First-principles data

## La₂Ir₂GeSi [P4mm]
optB88-vdW results
volume of the unit cell: 131.1 Å³
number of formula units Z: 1

## BaSnS₃ [Cmcm]
r2SCAN+SOC results
volume of the unit cell (20 atoms): 496.4 Å³

## La₄RhCu₃ [Pmm2]
BEEF-vdW results
volume of the unit cell: 204.5 Å³
number of atoms in the cell: 8
volume per atom: 25.56 Å³

## NbO2I [P21/m]
r2SCAN+D4 results
volume of the unit cell: 156.6 Å³
number of atoms in the cell: 8

## MgIn3Ga2O8 [Imm2]
r2SCAN meta-GGA results
volume of the unit cell (Z = 2): 344.1 Å³

## Hf₂V₂GeSi [P4mm]
r2SCAN meta-GGA results
volume of the unit cell (6 atoms): 96.72 Å³

## K₂Au₄S₃ [P4̄2₁m]
r2SCAN meta-GGA results
volume of the unit cell: 457.6 Å³
number of atoms in the cell: 18

## Ca₂IrB [R3m]
SevenNet-l3i5 (machine-learned potential) results
volume of the unit cell (hexagonal axes): 284.0 Å³
number of formula units Z: 3

## Cs₂MnNp₂Se₆ [C2/m]
r2SCAN+rVV10 results
volume of the unit cell: 735.0 Å³
number of formula units Z: 2

## CdAl₄SbP₃Se [Pm]
r2SCAN meta-GGA results
volume of the unit cell (Z = 2): 469.8 Å³
volume per atom: 23.49 Å³

## FeBiO₄ [Cmmm]
DFT (PBEsol) results
remark: doubtful
volume of the unit cell: 142.1 Å³
number of formula units Z: 2

## Al₂SeS [P6̄m2]
PBE+D3 results
volume of the unit cell: 187.5 Å³
number of formula units Z: 2

## MoRh6Si [P4/mmm]
r2SCAN meta-GGA results
volume of the unit cell: 109.3 Å³
number of formula units Z: 1

## Ca4GaP [P4/mmm]
r2SCAN meta-GGA results
volume of the unit cell: 178.6 Å³
number of formula units Z: 1

## K2PbSe2O8 [R-3m]
r2SCAN meta-GGA results
volume of the unit cell (hexagonal axes): 595.0 Å³
number of formula units Z: 3

## Cu3Au-type TiZn₃
DFT-LDA results
volume of the unit cell: 54.11 Å³
number of atoms in the cell: 4
volume per atom: 13.53 Å³